First-principles data

* Ba4CdO5 (I4/mmm): PBEsol unit cell volume 390.8 Å³, number of atoms in the cell 20
* Ga2Cs2AsPO (Cm): PBEsol unit cell volume 351.6 Å³, number of formula units Z 2
* PtRh3 (I4/mmm): PBEsol unit cell volume (Z = 2) 111.0 Å³
* LaYAg2Te4 (P-3m1): r2SCAN+rVV10 unit cell volume (8 atoms) 236.7 Å³
* CoMnVS4 (Imma): PBE unit cell volume (28 atoms) 478.6 Å³
* GaMn16Ge (C2/m): PBEsol unit cell volume 386.4 Å³, number of atoms in the cell 36, volume per atom 10.73 Å³
* Mn2SmHo2Si7 (Amm2): PBE unit cell volume 415.0 Å³, number of formula units Z 2, volume per atom 17.29 Å³
* Cr2Ti3 (R-3m): BEEF-vdW unit cell volume (hexagonal axes) 220.0 Å³, number of atoms in the cell 15
* InSe (indium monoselenide) (I4/mcm): PBE unit cell volume (16 atoms) 469.0 Å³, volume per atom 29.31 Å³
* Nb2K4S11 (Pca21): AM05 unit cell volume 1836 Å³, number of atoms in the cell 68
* Si5GeC2 (I-42m): LDA unit cell volume 229.7 Å³, number of formula units Z 2, volume per atom 14.36 Å³
* Zn4Ag3Pt (P4/mmm): r²SCAN unit cell volume (8 atoms) 121.5 Å³
* Th3P4-type La3Se4: r2SCAN+D4 unit cell volume 746.5 Å³, number of formula units Z 4
* CsCl-type cesium fluoride: PBE+SOC unit cell volume (2 atoms) 49.92 Å³
* HfSeTe (P3m1): r2SCAN+D3(BJ)-ATM+SOC unit cell volume 253.0 Å³, number of atoms in the cell 9, volume per atom 28.12 Å³
* Ir2Ca5Ge (I4/mcm): r²SCAN unit cell volume 823.7 Å³, number of formula units Z 4
* MnZr2 (I4/mcm): PBE unit cell volume (Z = 4) 230.2 Å³, volume per atom 19.18 Å³
* Mn2P2O7 (manganese pyrophosphate) (P21/c): MACE-MPA-0 (machine-learned potential) (remark: not the ground state) unit cell volume (Z = 2) 263.0 Å³, volume per atom 11.96 Å³
* cubic lithium sulfide: PBE unit cell volume (Z = 4) 185.7 Å³
* BaFe2C2 (I4/mmm): r²SCAN unit cell volume (Z = 2) 137.9 Å³, volume per atom 13.79 Å³
* Ge (Ia-3): r²SCAN unit cell volume (16 atoms) 338.2 Å³
* smithsonite (zinc carbonate): AM05 unit cell volume (hexagonal axes, Z = 6) 282.3 Å³, volume per atom 9.410 Å³
* NiAg (P-3m1): PBEsol unit cell volume (Z = 2) 54.71 Å³
* Ni2Ru2Mo (I4mm): PET-OMat-S (machine-learned potential) unit cell volume 130.4 Å³, number of atoms in the cell 10
* NiAuS2 (C2/c): r²SCAN unit cell volume (Z = 4) 274.4 Å³
* Mn4ZnS8 (R-3m): r²SCAN unit cell volume (hexagonal axes, Z = 3) 734.4 Å³, volume per atom 18.83 Å³
* ZnAl2SnO6 (P-3m1): rev-vdW-DF2 unit cell volume (10 atoms) 113.7 Å³, volume per atom 11.37 Å³
* CsBrF6 (cesium hexafluorobromate) (R-3m): PBEsol unit cell volume (hexagonal axes) 463.4 Å³, number of formula units Z 3
* LaZn2Ge2 (P-3m1): r²SCAN unit cell volume 109.8 Å³, number of formula units Z 1
* NaSbS2 (sodium antimony disulfide) (C2/c): PET-MAD-S 1.6 (machine-learned potential) unit cell volume (16 atoms) 387.7 Å³
* Au3Ba6IBr2 (C2/m): r2SCAN+rVV10 unit cell volume (24 atoms) 931.0 Å³
* AlInTe3 (R3m): HSE06+D3 unit cell volume (hexagonal axes, 15 atoms) 472.6 Å³